SOGGA run on SrLaAgSSe2 (Cmcm) finished: theoretical smallest direct gap = 1.860 eV
SCAN0 run on wurtzite cadmium(II) sulfide (P6_3mc) finished: theoretical smallest direct gap = 3.021 eV [lab value: band gap 2.4 eV (greenockite)]
GW (G0W0 from PBEsol) run on GaBN2 (R3m) finished: theoretical smallest direct gap = 4.821 eV
MS1 run on Bi2In2Sb2Te9 (Cm) (remark: doubtful: the gap is so narrow that the bands may be crossed or inverted) finished: theoretical smallest direct gap = 0.206 eV
evGW0@PBEsol run on Zn3InAlSe6 (R3) finished: theoretical smallest direct gap = 2.455 eV